Simulation summary

formula & symmetry & case & theory & remark & result & experimental value \\
\hline
non-crystalline Fe50Co39B11 & - & - & DFT-r2SCAN & a learned potential made the glass & dens. 7.939 g/cm^3; mean coordination number 12.61; mean bond length 2.504 Å; ΔE_f 0.040 eV per atom & - \\
WIrCu & No. 129 & - & HISS+SOC & - & computed energy gap 0.00 eV & - \\
AgAuGaAlTe4 & I-4 & - & r2SCAN+rVV10 & - & elastic shear modulus 19 GPa; Young's modulus of elasticity 51 GPa & - \\
Mg2Ge0.743Si0.257 & No. 225 & random alloy & DFT-HSE06 & - & computed band gap with SOC 0.47 eV; computed minimum direct band gap over the sampled k-points 1.94 eV; computed band gap bowing parameter 0.02 eV & - \\
ZnNi3B4O10 & No. 1 & - & r2SCAN+U & - & largest local spin moment inside an integration sphere 1.72 μB & - \\
vanadium dioxide (VO2) & No. 62 & - & DFT-HSE06 & - & electronic contribution to the dielectric constant 4.11; refraction index 2.03; optical anisotropy Δn 0.145; reflectance R (hν < E_g) 0.115; electronic part of the polarisability (α_el) 5.54 Å³ per formula unit & VO2 (P21/c): electronic permittivity 9.7, refractive index 2.51 (at 630 nm) \\
SrInMoF6 & No. 163 & - & DFT-HSE06 & - & maximum absolute local magnetic moment on Mo (atomic-sphere integration) 1.76 μB & - \\
β-gallium oxide & - & Cu at the Ga position (CuGa), atomic position 4i: 0.34, 0, 0.19 & r2SCAN with HSE06 band edges & further charges may be stable & zero-phonon line energy E_ZPL for capture of a hole by the defect with charge -1 2.65 eV; reorganisation energy λ for hole capture by a centre of charge -1 0.82 eV; mean energy of the phonons coupled to hole capture by a centre of charge -1 56 meV; S (Huang–Rhys, lower bound) for h⁺ capture at q = -1 14.7; classical barrier for nonradiative hole capture in charge state -1 1.01 eV; emission maximum assuming radiative hole capture by a center of charge -1 1.82 eV & - \\
(100) AuAgIn surface & No. 129 & thickness t = 8.9 Å & DFT (LDA) & doubtful & density of states within about 0.2 eV of the Fermi energy 0.308 states/eV per atom & - \\
CoPO4·H2O & No. 15 & - & r2SCAN+U shifted to the HSE06 gap & - & refractive index at 54° from [001] at a wavelength of 589 nm 1.75; n_b(589 nm) 1.98; refractive index at 589 nm in a direction 30° from the a axis 2.47 & - \\
chalcopyrite CuAlTe2(001) with a zinc-blende ZnTe(100) overlayer, lattice match 3 & - & - & DFT-HSE06 & not checked against measurements & valence band offset (ZnTe relative to CuAlTe2) -0.28 eV; conduction band offset (ZnTe relative to CuAlTe2) -0.35 eV & - \\
K3Bi3UTe8 & No. 166 & - & r2SCAN+rVV10 & - & electron occupation of the 5f subshell per uranium atom 2.9; U 5f-band center vs. VBM (occupied states) -0.46 eV; electron occupation of the 5s subshell per tellurium atom 1.8; Te 5s-band center vs. VBM (occupied states) -10.25 eV; electron occupation of the 5p subshell per tellurium atom 4.6; Te 5p-band center vs. VBM (occupied states) -1.74 eV & - \\
Ag3FeF7 & No. 8 & - & r2SCAN+U & - & absolute difference between majority- and minority-spin VBM energies 0.31 eV; opposite-spin conduction band edge above the CBM 1.95 eV & - \\
Bi2InTe4 & R-3m & - & PBEsol + SOC & - & a-axis plasma energy 3.5 eV; ħω_p,c 3.9 eV & - \\
Ni8Cu3ZnGa2Ge5 & Amm2 & - & DFT-r2SCAN & - & incompressibility 156 GPa & - \\
germanium antimonide (GeSb) & No. 12 & - & r2SCAN+rVV10 & - & nearest-neighbour Ge–Ge distance 2.44 Å; minimum germanium–antimony bond distance d_min 2.65 Å & - \\
VFe4Co & No. 123 & - & DFT-r2SCAN & - & real dielectric function ε_1(633 nm) 3.1; imaginary dielectric function ε_2(633 nm) 23 & - \\
In0.0625Al0.25Ga0.6875N/GaN on GaN(10−10) & - & - & HSE06 + SOC & this method failed a lab check: barrier for holes & valence band offset (In0.0625Al0.25Ga0.6875N relative to GaN) -0.143 eV & - \\
Mn2Sn2O5 & No. 2 & - & r2SCAN+U+rVV10 & the magnetic order is undecided & magnetization M 0.00 Bohr magnetons per atom & - \\
diamond-cubic germanium & - & temp. 300 K & DFT-r2SCAN & - & third-order anharmonic force in classically sampled thermal configurations as a percent of the harmonic force 15; 100 × τ_4ph⁻¹/τ_total⁻¹ for heat-carrying modes 9; off-diagonal contribution to lattice thermal conductivity in percent 0.00 & - \\
Sc9Sn3C2 & P-3m1 & - & DFT-r2SCAN & - & electric field gradient V_zz at C -0.02 ×10²¹ V/m² & - \\
Ba2HgS2Br2 & No. 12 & - & DFT-r2SCAN & - & ΔH_f -1.88 eV per atom & - \\
V5W2Mo4 & No. 12 & - & DFT-r2SCAN & - & minimum vanadium–molybdenum bond distance d_min 2.61 Å; minimum vanadium–tungsten bond distance d_min 2.64 Å & - \\
Zr(PO4)F & C2/c & Cl on O's site, site 8f at 0.16 0.01 0.41 & r2SCAN with HSE06 band edges & - & (-1/+1) transition level above the valence band 4.58 eV; (-1/+1) transition level below the conduction band 1.56 eV & - \\